* wurtzite-stannite Cu₂MgSiSe₄: GW (G₀W₀@r2SCAN) Z factor at the valence band edge 0.72, renormalisation factor Z at the conduction-band minimum 0.79
* monoclinic Na₃Sr₂PaO₆ (space group C2/m): r2SCAN shifted to the HSE06 gap lowest photon energy with direct absorption coefficient α_dir ≥ 1 μm⁻¹ 5.44 eV, computed E_onset − Eg 0.09 eV, lowest photon energy with direct absorption coefficient α_dir ≥ 10 μm⁻¹ 6.36 eV, α_dir(589 nm) 0.00 per μm, η_max of an ideal 0.5 μm thick solar cell (direct transitions only) 0.0 %
* orthorhombic CaBi₂O₄ (space group Fdd2): r²SCAN enthalpy of formation -1.7 eV/atom
* rhombohedral NdCuO₂ (space group R3̄m), temp. 300 K: r²SCAN lattice contribution to the thermal conductivity along a within one grain of size 100 nm 4.3 W/(m·K), intragranular κ_lat along the b axis (grain size 100 nm) 4.3 W/(m·K), single-grain lattice thermal conductivity κl (c axis, 100 nm grain) 4.5 W/(m·K)
* Pt2Al (space group Pmma), -1% biaxial strain in the (100) plane: MACE-MPA-0 (machine-learned potential) V/N 15 Å³/atom
* Pm-3m BaZrO3(100) on P4/nmm BaHfN2(001): r2SCAN+rVV10 work of separation 2.89 J/m2, shortest interatomic distance across the interface 2.22 Å, interface dipole potential step ΔV 2.28 eV
* NaLa(CO3)2 (space group Pmc21), (112) surface: r2SCAN+rVV10 γ_surf 0.7 J/m2
* 2H-InAs: r2SCAN+rVV10 shifted to the HSE06 gap refractive index in the long-wavelength limit 3.38, ε∞ 11.4, index of refraction n for 589 nm light 3.61, double refraction at long wavelengths 0.015, birefringence (λ = 589 nm) 0.030, lowest photon energy with direct absorption coefficient α_dir ≥ 1 μm⁻¹ 0.58 eV [experiment: InAs (F-43m): electronic permittivity 12.25 (300 K); InAs (phase not stated): refractive index 3.42 (below the gap)]
* tetragonal Nb₅Te₄ (space group I4/m): r²SCAN magnetic moment per atom 0.0 Bohr magnetons per atom
* monoclinic BaAgScSe₃ (space group P2₁/m), Ba vacancy, in the growth regime where the defect forms most readily: r2SCAN+rVV10 with HSE06 band edges formation energy for EF in the middle of the band gap 0.34 eV
* LiAlGe(110)/CuInSe₂(110) junction: r2SCAN+rVV10 work of separation 1.52 J/m2, shortest interatomic distance across the interface 2.38 Å, interface dipole potential step ΔV -0.592 eV
* tetragonal ScGaAlN₃ (space group I4mm): PET-MAD-S 1.6+D3(BJ) (machine-learned potential) bulk modulus B 232 GPa
* TiW(100) [bcc (100)]/AlN(101̄0) junction: r2SCAN+rVV10 (remark: this method failed a lab check: work of separation) work of separation 2.79 J/m2
* orthorhombic ScSbTe₃(001) slab (space group Pnma): r2SCAN+rVV10 valence band maximum below the vacuum level 5.1 eV
* KPaTiO5 (space group C2/c): r²SCAN computed direct band gap 3.74 eV, computed band gap with SOC 3.41 eV
* Ba3Ni2Sn7 (space group Cmmm): r²SCAN DOS(EF) 0.61 per eV per atom